First-principles data

| Crystal | Symmetry | Method | Remark | Net moment [μB per formula unit] |
|---|---|---|---|---|
| Cr$_{8}$Sr$_{5}$RbP$_{8}$ | Amm2, No. 38 | r2SCAN+rVV10 | - | 0.00 |
| Na$_{2}$P$_{2}$S$_{6}$ | P2$_{1}$/m, No. 11 | r2SCAN | - | 0.00 |
| GaIn$_{7}$As$_{8}$ | F$\bar{4}$3m, No. 216 | r2SCAN+rVV10 | - | 0.00 |
| ScLa$_{3}$Ge$_{3}$ | Cc, No. 9 | r2SCAN | the magnetic order is undecided | 0.61 |